Computed values

Crystal & Space group & Theory & Polarization-dependent reflectance difference (555 nm) [points] \\
\hline
tetragonal OsO2 & P42/mnm & r²SCAN & 2 \\